Computed values

At the PBEsol+DMFT at 600 K with a fixed double counting level, HfFeSb [Pnma, no. 62] shows a percentage of magnetic-ion-derived states at the poorer edge of the DMFT gap E_g, reported as 0 if E_g is zero or set by a wide band of 0.00 % and an electronic heat capacity coefficient by DMFT of 18.6 mJ/(mol K²).
According to r2SCAN+DMFT at 600 K, MgTi3O6 [R3] has a percentage of magnetic-ion-derived states at the poorer edge of the DMFT gap E_g, reported as 0 if E_g is zero or set by a wide band of 0.00 % and an electronic heat capacity coefficient by DMFT of 35 mJ/(mol K²).
According to PBEsol+DMFT at 600 K with a fixed double counting, MgCo₂P₂ [I4/mmm, no. 139] (double counting: fixed, bands: pbesol, kelvin: 600) has a percentage of magnetic-ion-derived states at the poorer edge of the DMFT gap E_g, reported as 0 if E_g is zero or set by a wide band of 0.00 % and an electronic heat capacity coefficient by DMFT of 7.5 mJ/(mol K²).
According to r2SCAN+DMFT at 600 K with a fixed double counting, Mo₂Si [I4/mcm, no. 140] has a percentage of magnetic-ion-derived states at the poorer edge of the DMFT gap E_g, reported as 0 if E_g is zero or set by a wide band of 0.00 % and an electronic heat capacity coefficient by DMFT of 5.52 mJ/(mol K²).
According to PBEsol+DMFT at 600 K with a fixed double counting, Ca₄Ni₂RhC₅ [C2/m, no. 12] has a percentage of magnetic-ion-derived states at the poorer edge of the DMFT gap E_g, reported as 0 if E_g is zero or set by a wide band of 0.00 % and an electronic heat capacity coefficient by DMFT of 8.2 mJ/(mol K²).
According to r2SCAN+DMFT at 600 K with a fixed double counting, Er₆MnTe₂ [P6̄2m, no. 189] (remark: 4f levels left out) has a percentage of magnetic-ion-derived states at the poorer edge of the DMFT gap E_g, reported as 0 if E_g is zero or set by a wide band of 0.00 % and an electronic heat capacity coefficient by DMFT of 24.84 mJ/(mol K²).
According to PBEsol+DMFT at 600 K with a fixed double counting, Hf₄MoC₄ [I4/m, no. 87] has a percentage of magnetic-ion-derived states at the poorer edge of the DMFT gap E_g, reported as 0 if E_g is zero or set by a wide band of 0.00 % and an electronic heat capacity coefficient by DMFT of 9.36 mJ/(mol K²).
According to PBEsol+DMFT at 600 K with a fixed double counting, Cr3NiSi4 [R3] (double counting: fixed, bands: pbesol, kelvin: 600) has a percentage of magnetic-ion-derived states at the poorer edge of the DMFT gap E_g, reported as 0 if E_g is zero or set by a wide band of 0.00 % and an electronic heat capacity coefficient by DMFT of 28.0 mJ/(mol K²).
According to PBEsol+DMFT at 600 K with a fixed double counting, La3CoCu [P-1] has a percentage of magnetic-ion-derived states at the poorer edge of the DMFT gap E_g, reported as 0 if E_g is zero or set by a wide band of 0.00 % and an electronic heat capacity coefficient by DMFT of 12.35 mJ/(mol K²).
At the r2SCAN+DMFT at 600 K with a fixed double counting level, Gd₃Ni₈Sn₄ [P6₃mc, no. 186] shows a percentage of magnetic-ion-derived states at the poorer edge of the DMFT gap E_g, reported as 0 if E_g is zero or set by a wide band of 0.00 % and an electronic heat capacity coefficient by DMFT of 40.4 mJ/(mol K²).
At the r2SCAN+DMFT at 600 K with a fixed double counting level, NbV₅In₂ [P4̄m2, no. 115] (double counting: fixed, bands: r2scan, kelvin: 600) shows a percentage of magnetic-ion-derived states at the poorer edge of the DMFT gap E_g, reported as 0 if E_g is zero or set by a wide band of 0.00 % and an electronic heat capacity coefficient by DMFT of 61.6 mJ/(mol K²).
At the r2SCAN+DMFT at 600 K with a fixed double counting level, Ti₂Co₃IrIn₂ [Pn3̄m, no. 224] (double counting: fixed, bands: r2scan, kelvin: 600) shows a percentage of magnetic-ion-derived states at the poorer edge of the DMFT gap E_g, reported as 0 if E_g is zero or set by a wide band of 0.00 % and an electronic heat capacity coefficient by DMFT of 44.8 mJ/(mol K²).
At the PBEsol+DMFT at 600 K with a fixed double counting level, RbFe₄Sb₁₂ [Im3̄, no. 204] (double counting: fixed, bands: pbesol, kelvin: 600) shows a percentage of magnetic-ion-derived states at the poorer edge of the DMFT gap E_g, reported as 0 if E_g is zero or set by a wide band of 0.00 % and an electronic heat capacity coefficient by DMFT of 138 mJ/(mol K²).
According to PBEsol+DMFT at 600 K with a fixed double counting, TiV2Ge [P42/mmc] (double counting: fixed, bands: pbesol, kelvin: 600) has a percentage of magnetic-ion-derived states at the poorer edge of the DMFT gap E_g, reported as 0 if E_g is zero or set by a wide band of 0.00 % and an electronic heat capacity coefficient by DMFT of 26.0 mJ/(mol K²).